DFT results

Compound, Space group, Functional, Remark, Result
InCl, Cmcm, PBE, -, volume of the unit cell 243.3 Å³; number of atoms in the cell 8
NbIr3, Pm-3m, vdW-DF2, -, unit cell volume 64.64 Å³; number of atoms in the cell 4
Bi2FeHfO6, P21/c, r2SCAN+U, -, conventional cell volume 263.8 Å³; number of atoms in the cell 20; volume per atom 13.19 Å³
Li5AgS3, Imm2, r2SCANh, -, cell volume 290.0 Å³; number of formula units Z 2
cubic SrF2, Fm-3m, PBE, -, unit cell volume 201.7 Å³; number of formula units Z 4; volume per atom 16.81 Å³
Rb6AlAs3, P21/m, r2SCAN+rVV10, -, volume of the unit cell (20 atoms) 676.4 Å³
Ni4Hg3Ge, Fmmm, PBEsol, -, cell volume 458.2 Å³; number of formula units Z 4
Nb2Mo4IrPt, Pmmm, PET-OMat-S (machine-learned potential), -, volume of the unit cell (8 atoms) 129.5 Å³
Mg3Al4Mo(HPO4)4(PO4)4·8H2O, P1, PBE0, -, volume of the unit cell (Z = 1) 783.6 Å³; volume per atom 10.31 Å³
La3IrSb, Pnma, r2SCAN+rVV10, -, unit-cell volume 619.8 Å³; number of atoms in the cell 20; volume per atom 30.99 Å³
In5Ga2BN8, P3m1, GFN1-xTB (tight binding), -, conventional cell volume 235.0 Å³; number of atoms in the cell 16
Hf2IrSi2, Immm, SevenNet-0 (machine-learned potential), -, cell volume V 166.0 Å³; number of formula units Z 2
NiCu2Al3, Fmm2, SevenNet-l3i5 (machine-learned potential), doubtful: it relaxed to a cell whose proportions differ from the given one's by over 8%, cell volume V 330.8 Å³; number of formula units Z 4
NbNi2, Fd-3m, r2SCAN, -, unit cell volume (Z = 8) 305.2 Å³
Mo3N2, R3m, r2SCAN+rVV10, -, "unit cell volume (hexagonal axes, 15 atoms) 167.6 Å³"
Cd4Se3Te, Pmm2, LDA, -, unit cell volume (8 atoms) 231.6 Å³
TiReSi, P-62m, PBE, -, cell volume V (9 atoms) 130.3 Å³
V2O2(CN2), P-3m1, r2SCAN, -, unit cell volume (Z = 1) 71.05 Å³
ZnAlInSe4, I-4, LDA, -, conventional cell volume 338.9 Å³; number of formula units Z 2
manganese monoxide, R-3m, LDA, -, cell volume (hexagonal axes) 59.86 Å³; number of atoms in the cell 6
selenium oxydifluoride, P21/m, PET-OMat-S+D3(BJ) (machine-learned potential), -, cell volume V 137.8 Å³; number of atoms in the cell 8
FePd3, P4/mmm, rVV10, -, unit-cell volume (4 atoms) 60.05 Å³
La2AsSe, Fmmm, PBEsol, -, volume of the conventional unit cell (64 atoms) 1787 Å³
CoAg2Al, R-3m, PBE, -, conventional cell volume (hexagonal axes) 188.0 Å³; number of formula units Z 3; volume per atom 15.66 Å³